Calculated properties

an a-Al0.9Sn0.1O0.94N0.4/GaN stack was studied in r2SCAN (remark: a learned potential made the glass), where its insulator density equals 3.39 g/cm³ and its insulator's optical permittivity equals 3.38.